First-principles data

Sc5Mg4Zr [P4/mmm]
functional: DFT (r2SCAN)
net spin moment: 0.00 Bohr magnetons per atom

HgPdK2H6 [Fm-3m]
functional: DFT (r2SCAN)
mean Bader basin volume V_Bader of K: 20.8 Å^3
mean Bader basin volume V_Bader of Pd: 19.1 Å^3
mean Bader basin volume V_Bader of Hg: 32.9 Å^3
mean Bader basin volume V_Bader of H: 8.6 Å^3

Zn2Pd3Fe [P4/mmm]
functional: DFT (r2SCAN)
mean Bader basin volume V_Bader of Fe: 11.2 Å^3
mean Bader basin volume V_Bader of Pd: 16.6 Å^3
mean Bader basin volume V_Bader of Zn: 11.2 Å^3

Fm-3m SrCl2(110) grown on Pm-3m BaSnO3(100), coincidence cell 3
functional: r2SCAN+rVV10 with HSE06 band edges
hole barrier from SrCl2 into BaSnO3: -0.000773 eV
electron barrier from BaSnO3 into SrCl2: 4.06 eV

ZrPm3Li3Se8 [R-3m]
functional: r2SCAN+rVV10
shortest Zr–Se distance: 2.72 Å
shortest Li–Se distance: 2.81 Å
shortest Pm–Se distance: 2.90 Å

TaNb2Rh [Ama2]
functional: DFT (r2SCAN)
elastic constant C11: 427 GPa
elastic constant C12: 120 GPa
elastic constant C13: 120 GPa
elastic constant C22: 348 GPa
elastic constant C23: 196 GPa
elastic constant C33: 348 GPa

Hf2Ti2GeSi [P4mm]
functional: MACE-MPA-0 (machine-learned potential)
elastic constant C44: 88.02 GPa
ν_VRH: 0.293

Nb2Pm3N6 [I4/mmm]
functional: DFT (r2SCAN)
ΔEf: -1.51 eV/atom

GaFeMg14 [Amm2]
functional: DFT (r2SCAN)
3d orbital population per Fe atom (occupied states): 6.8
EF-referenced center of mass of the occupied Fe 3d partial DOS: -2.65 eV
4s orbital population per Ga atom (occupied states): 1.7
EF-referenced center of mass of the occupied Ga 4s partial DOS: -6.16 eV
4p orbital population per Ga atom (occupied states): 3.6
EF-referenced center of mass of the occupied Ga 4p partial DOS: -2.66 eV

CdRb2Cl4 [I4/mmm], (001) face, top layer Cl, then Rb
functional: r2SCAN+rVV10
perpendicular relaxation of the outermost chlorine atoms away from the slab's central plane: 0.01 Å

AuEuP [P63/mmc]
functional: DFT (r2SCAN)
net spin moment: 2.34 Bohr magnetons per atom

AsS2 [P-1]
functional: r2SCAN+rVV10
mean vibrational wavenumber of the As sublattice: 150 cm⁻¹
mean vibrational wavenumber of the S sublattice: 234 cm⁻¹

BiZnCa2N [P4/mmm]
functional: DFT (r2SCAN)
Re(ε) at 633 nm: 13
imaginary part of the dielectric constant at a wavelength of 633 nm: 7.2

half-Heusler BiNiLu
functional: DFT (r2SCAN)
modulus of rigidity (G): 58.6 GPa
tensile modulus: 145 GPa
Poisson's ratio (μ): 0.24
density ρ: 11.5 g/cc
bulk modulus B: 93.3 GPa
elastic anisotropy index Aᵁ: 0.09

ZrPu3Li4S8 [R-3m]
functional: DFT (r2SCAN)
zirconium electric field gradient (Vzz): -1.29 ×10²¹ V/m²
η of the EFG at Zr: 0.00
absolute value of eQV_zz/h at the zirconium nucleus: 5.49 MHz
highest ν_NQR(Zr): 1.65 MHz

gamma'-MoC [P63/mmc]
functional: B3LYP
isotropic shear modulus: 110 GPa
Young's modulus of a randomly oriented polycrystal: 298 GPa
orientation-averaged Poisson's ratio: 0.355
elastic constant C11: 550 GPa
elastic constant C12: 158 GPa
elastic constant C13: 296 GPa
experimental value: MoC (hexagonal): Poisson's ratio = 0.204